Calculated properties

HfZrSiP (space group P-6m2) by DFT-LDA => volume of the conventional unit cell 144.6 Å³, number of formula units Z 2
vanadium pentasulfide (space group C2/c, no. 15) by DFT (PBEsol) => volume of the conventional unit cell (28 atoms) 485.5 Å³
Y6Ge4SiTe (space group Pmmn, no. 59) by r2SCAN meta-GGA => conventional cell volume (24 atoms) 583.2 Å³
RbHg2InSe4 (space group I222, no. 23) by r2SCAN meta-GGA => conventional cell volume (16 atoms) 523.0 Å³